Formula, Symmetry, Method, Result
CaLa3Zn4, P4/mmm, r2SCAN meta-GGA, ωp 3.38 eV; Fermi-surface rms average of vF 4.11 ×10⁵ m/s; bulk resistivity × electron mean free path 19.6 ×10⁻¹⁶ Ω m²; minimum plasma frequency 3.24 eV; plasma frequency along the direction where it is highest 3.45 eV; ρλ along the most favorable axis 19.3 ×10⁻¹⁶ Ω m²
Pd5Cu2Sn, I4/mmm, r2SCAN meta-GGA, ωp 3.88 eV; Fermi-surface rms average of vF 4.61 ×10⁵ m/s; bulk resistivity × electron mean free path 16.2 ×10⁻¹⁶ Ω m²
SrMg3Si3, Cmcm, r2SCAN meta-GGA, ωp 2.45 eV; Fermi-surface rms average of vF 5.85 ×10⁵ m/s; bulk resistivity × electron mean free path 56.0 ×10⁻¹⁶ Ω m²; minimum plasma frequency 0.78 eV; plasma frequency along the direction where it is highest 3.18 eV; ρλ along the most favorable axis 38.8 ×10⁻¹⁶ Ω m²
Zr4As3, I-43d, r2SCAN meta-GGA, ωp 3.00 eV; Fermi-surface rms average of vF 3.34 ×10⁵ m/s; bulk resistivity × electron mean free path 19.0 ×10⁻¹⁶ Ω m²